First-principles data

Crystal & Space group & Case & Functional & Remark & Result & observed \\
\hline
ordered Zr0.5Ti0.5Ni2 & F-43m & - & r²SCAN & - & permittivity at 633 nm (ε1) -14; permittivity at 633 nm (ε2) 27 & - \\
V2B2C & Cmcm & - & GGA-PBE & - & largest spin moment on one atom 0.000 μB & - \\
Co2Sc3Si2 & Pbcm & - & r²SCAN & - & nearest neighbours (Co–Si) 2.28 Å; nearest neighbours (Sc–Co) 2.56 Å; nearest neighbours (Sc–Si) 2.75 Å & - \\
(110)-oriented Pd3Te2 surface & Cmcm & 3.7 Å thick film & DFT-LDA & doubtful & density of states within about 0.2 eV of the Fermi level 0.594 states/eV per atom & - \\
paraelectric Al2BaO4 & - & O 1s XPS peak & HSE & - & binding energy from the valence band top 526.79 eV & - \\
CuNaSe & Cmme & (001) plane strained biaxially by +2%, remaining dimensions unchanged & HSE06+BSE & - & binding energy of the lowest direct exciton 0.523 eV; reflectance at 589 nm 19.41 %; refractive index at 589 nm 2.575 & - \\
ZnInAl & Pm & - & r²SCAN & - & nearest neighbours (Zn–Al) 2.51 Å; nearest neighbours (In–Al) 2.88 Å & - \\
Pt2CuCa7O12 & C2 & - & r2SCAN and HSE06 & - & largest shear thickness coupling k2 1.0 %; largest clamped film e31f 0.15 C/m²; largest harvesting figure 0.17 GPa & - \\
FeIr3 & Pmmn & - & r²SCAN & - & largest spin moment within a sphere 3.14 μB & - \\
wurtzite AlN & P63mc & B on Al's site next to a vacancy of Al & HSE & B_Al–v_Al can rearrange into a lower defect & net spin moment (charge -1) 2 μB; net spin moment (charge -2) 1 μB; net spin moment (charge -3) 0 μB & - \\
cupromolybdite (Mo2Cu3O9) & - & (001) surface, terminated by O over O and Mo & r²SCAN & - & filled surface states above valence top 0.20 eV; tensile surface stress averaged over directions 0.7 N/m & - \\
CaYCuTeSe2 & Cmcm & Zr on Y's site, in the growth that favours it most & r2SCAN+rVV10 with HSE06 band edges & further charges may be stable & formation energy with Fermi level at valence band top (charge +1) 0.11 eV; formation energy with Fermi level at valence band top (charge 0) 1.07 eV; formation energy with Fermi level at valence band top (charge -1) 2.77 eV & - \\
BaSn & Cmcm & - & r²SCAN & - & resistivity at 300 K 68.0 μΩ cm & - \\
Sc2SrF8 & C2/m & substitutional lanthanum on the strontium site, in the growth environment that most promotes this defect & r2SCAN with HSE06 band edges & further charges may be stable & formation energy with Fermi level at valence band top (charge +1) -6.78 eV & - \\
MnGe13Si17P & Pm & - & r²SCAN & - & largest spin moment within a sphere 3.47 μB & - \\
Ti5VNiPd & Pmm2 & +4.5% biaxial strain in the (100) plane & GGA-PBEsol & - & volume 15.4 Å³ per atom & - \\
LiAmTiO4 & P4/nmm & - & r²SCAN & - & magnetisation 0.84 T; spin polarisation at Fermi level 100 % & - \\
GaCdSbSe & R3m & substitutional fluorine on the selenium site & HSE & further charges may be stable & transition level above valence band (+1/-1) 0.95 eV; transition level below conduction band (+1/-1) 0.02 eV & - \\
Bi2FeF8 & C2/m & - & r2SCAN+U shifted to the HSE06 gap & - & onset of direct absorption at 1 per μm 4.37 eV; calculated onset above band gap 1.25 eV; onset of direct absorption at 10 per μm 5.53 eV; direct absorption at 589 nm 0.00 per μm; efficiency of an ideal solar cell 0.5 μm thick by direct absorption 0.7 % & - \\
SnZnAg2Te2S2 & Fmm2 & - & r2SCAN + spin-orbit coupling & The undoped crystal's own electrons and holes change the coefficient by 10 μV/K or more up to 10²⁰ per cm³ at 300 K, up to 10²⁰ at 600 K and up to 10²⁰ at 900 K, and the second set's often at heavier doping and lower temperature too. Those values hang on the overlap, and on giving electrons and holes the same relaxation time. r2SCAN can close a real gap. HSE06 gives these bands a gap of 0.24 eV & undoped Seebeck coefficient with scattering by density of states (300 K) -58 μV/K; undoped Seebeck coefficient with scattering by density of states (600 K) -30 μV/K; undoped Seebeck coefficient with scattering by density of states (900 K) -25 μV/K & - \\
AgHfGe2 & P4/nmm & - & LAK & - & density of states within about 0.2 eV of the Fermi level 0.389 states/eV per atom & - \\
GaCuTi6 & P4/mmm & - & r²SCAN & - & states at the Fermi level 0.89 per eV per atom & - \\
euclase (BeAlSiO5H) & - & - & r²SCAN & - & mean electron mass 0.48 electron masses & - \\
PtFe2 & P-3m1 & - & GGA-PBEsol & - & density of states within about 0.2 eV of the Fermi level 1.225 states/eV per atom; spin polarisation near the Fermi level -75.65 %; largest spin moment on one atom 2.879 μB & - \\
alpha-quartz GeO2 & P3121 & - & r²SCAN & signs depend on the cell's orientation & electrons' part of the Pockels coefficient (r11) -0.76 pm/V; electrons' part of the Pockels coefficient (r41) 0.00 pm/V & - \\
cubic TiS2 & - & - & TPSS & - & reflectance at 589 nm 35.78 %; refractive index at 589 nm 2.350; extinction coefficient at 589 nm 1.848; refractive index at 193 nm 1.039; extinction coefficient at 193 nm 1.518 & TiS2 (P-3m1): refractive index 3.7 \\
NiMnSb(111)/Er2O2Se(0001) Schottky contact & - & - & r2SCAN+rVV10 with HSE06 band edges & this method failed a lab check: a barrier's change between two metals on one substrate; 4f levels left out & electron barrier 1.23 eV; hole barrier 1.74 eV & - \\
Mg3PN & P21/m & - & r2SCAN shifted to the HSE06 gap & - & calculated onset above band gap 0.12 eV; onset of direct absorption at 10 per μm 3.51 eV; direct absorption at 589 nm 0.00 per μm; efficiency of an ideal solar cell 0.5 μm thick by direct absorption 12.4 % & - \\
Rh4Sc3P4 & Immm & - & r²SCAN & - & resistivity times mean free path along worst axis 43.9 ×10⁻¹⁶ Ω m² & - \\
HgTeCl & P-1 & nanosheet, 2 monolayers & rVV10 & - & cleavage energy 0.45 J/m² & - \\
ScCoRuGe & F-43m & - & r²SCAN & - & interband ε2 (3 eV) 18; interband ε2 (5 eV) 14 & - \\
ZnSrNCl & Cm & - & vdW-DF-cx & - & volume 17.6 Å³ per atom & - \\